First-principles data

AlLuO3 perovskite | PBEsol | conventional cell volume (Z = 4): 198.0 Å³ | volume per atom: 9.900 Å³
NiSi3Y in Cmmm | revPBE+D3 | unit cell volume (20 atoms): 311.6 Å³
C6Ta5Ti in Cmmm | PBEsol | unit-cell volume (24 atoms): 258.9 Å³
TaS2 in R-3m | rev-vdW-DF2 | cell volume (hexagonal axes, Z = 3): 176.4 Å³
AgCuN2S2Zr2 in Pm | r²SCAN | cell volume (Z = 1): 133.3 Å³
Cl3CrCs in Pm-3m | PBE | conventional cell volume: 131.0 Å³ | number of atoms in the cell: 5 | volume per atom: 26.19 Å³
GeSi3Te4Ti2Zr2 in Fmm2 | PBEsol | volume of the unit cell (48 atoms): 946.8 Å³ | volume per atom: 19.73 Å³
FeB-type BMn in Pnma | PBEsol | unit cell volume: 64.56 Å³ | number of atoms in the cell: 8 | volume per atom: 8.070 Å³
MgI2 in R-3m | r2SCAN+D3(BJ) | volume of the unit cell (hexagonal axes): 619.7 Å³ | number of atoms in the cell: 18
AsS3Sn in C2/m | r2SCAN+rVV10 | unit cell volume: 487.3 Å³ | number of formula units Z: 4 | volume per atom: 24.37 Å³
AgAl2Ni in Fm-3m | LDA | cell volume (Z = 4): 212.8 Å³
CaO6PbSn2 in P4/mmm | MACE-MPA-0 (machine-learned potential) | unit-cell volume (10 atoms): 136.6 Å³
In5P2Sb3 in Imm2 | r²SCAN | volume of the conventional unit cell: 621.8 Å³ | number of formula units Z: 2
Ag15Gd4In5 in R3m | r²SCAN | cell volume (hexagonal axes): 1476 Å³ | number of atoms in the cell: 72
NaYGeO4 in Pnma | r²SCAN | volume of the unit cell: 387.0 Å³ | number of formula units Z: 4
CaGe3V in P63/mmc | SevenNet-0 (machine-learned potential) | unit-cell volume: 194.0 Å³ | number of formula units Z: 2
C3Si7 in Cm | PBEsol | cell volume V: 275.3 Å³ | number of atoms in the cell: 20 | volume per atom: 13.77 Å³
Al2N4SnZn in I-42m | LDA | unit cell volume (Z = 2): 183.9 Å³
In3PAsSb in P3m1 | r²SCAN | cell volume V (Z = 4): 713.1 Å³
Cl4Si in I-43m | PBEsol+D3(BJ) | unit-cell volume: 306.3 Å³ | number of formula units Z: 2
Ge2Nb2Y in I4/mmm | PET-OMat-S (machine-learned potential) | cell volume (Z = 2): 198.3 Å³
C3H20Cl2N2O5Pt in P-1 | HSE06+D3(BJ) (remark: doubtful: the cell isn't fully relaxed) | volume of the conventional unit cell: 597.1 Å³ | number of atoms in the cell: 66
Fe2Sb3 in R-3c | PBEsol | unit cell volume (hexagonal axes): 562.0 Å³ | number of formula units Z: 6
CuO in P42/mmc | r²SCAN | cell volume V (Z = 2): 42.92 Å³